First-principles data

At the r²SCAN level, tetragonal LaNpSn6 (P4/mmm) shows a density of states at the Fermi level of 0.61 per eV per atom. According to r²SCAN, trigonal MnCoGe (P3m1) has a density of states at the Fermi level of 0.35 per eV per atom. At the r²SCAN level, Pd6GaAl5 (Immm) shows a density of states at the Fermi level of 0.30 per eV per atom. At the r²SCAN level, rutile RuO2 shows a density of states at the Fermi level of 0.38 per eV per atom. At the r²SCAN level, orthorhombic Ni2RhB (Cmcm) shows a density of states at the Fermi level of 0.84 per eV per atom. At the r²SCAN level, tetragonal NbRh5Zn2 (I4/mmm) shows a density of states at the Fermi level of 0.53 per eV per atom. According to r²SCAN, tetragonal MgFeRh2 (P4/mmm) has a density of states at the Fermi level of 0.33 per eV per atom. According to r²SCAN, orthorhombic TiFe2Pd6 (Fmmm) has a density of states at the Fermi level of 0.50 per eV per atom. At the r²SCAN level, SrCoSn2 (Cmcm) shows a density of states at the Fermi level of 0.46 per eV per atom. At the r²SCAN level, orthorhombic La3Co (Pnma) shows a density of states at the Fermi level of 0.94 per eV per atom. According to r²SCAN, Mg2Ga6Sn (Imm2) has a density of states at the Fermi level of 0.32 per eV per atom. At the r²SCAN+rVV10 level, hexagonal Fr5Pt3N3 (P-62m) shows a density of states at the Fermi level of 0.31 per eV per atom. At the r²SCAN+rVV10 level, La6ZnSe5 (C2/m) shows a density of states at the Fermi level of 0.51 per eV per atom. According to r²SCAN, Ti5Ni4P4 (I4/m) has a density of states at the Fermi level of 0.74 per eV per atom. According to r²SCAN, tetragonal VMn2Zn (P4/mmm) has a density of states at the Fermi level of 0.60 per eV per atom. According to r²SCAN, Ba3Ag4Ge2 (C2/m) has a density of states at the Fermi level of 0.49 per eV per atom.